Task: estimate the SCAN result for KMnSb in P4/nmm.
Answer: net moment per formula unit 0.00 μB

Task: estimate the r²SCAN+U result for Mn2WO5 in C2/c (remark: the magnetic order is undecided).
Answer: net moment per formula unit 0.00 μB

Q: What does r²SCAN+U+rVV10 give for Co2IBr2Cl in P222_1?
A: The net moment per formula unit is 0.00 μB.

Task: estimate the revTPSS result for Sr2AuSi3 in P6/mmm.
Answer: net moment per formula unit 0.00 μB

Q: What does PBE give for double perovskite Ba2FeMoO6 in Fm-3m?
A: The net moment per formula unit is 4.0 μB.

Task: estimate the rSCAN result for VRuIrGa in F-43m.
Answer: net moment per formula unit 1.00 μB

Task: estimate the PBE+U result for FeAlGaF9 in P3m1 (remark: another spin order may be lower).
Answer: net moment per formula unit 5.00 μB

Task: estimate the r²SCAN+rVV10 result for Ti2FeNi9 in P4/mmm.
Answer: net moment per formula unit 5.44 μB

Q: What does PBE give for Ni3Sb in R-3m (remark: another spin order may be lower)?
A: The net moment per formula unit is 0.82 μB.

Q: What does BEEF-vdW give for Ca3InAs3 in Pnma?
A: The net moment per formula unit is 0.00 μB.

Q: What does optB88-vdW give for calcite-type vanadium borate?
A: The net moment per formula unit is 2.0 μB.

Task: estimate the r2SCAN result for sodium aluminate in Pbca.
Answer: net moment per formula unit 0.00 μB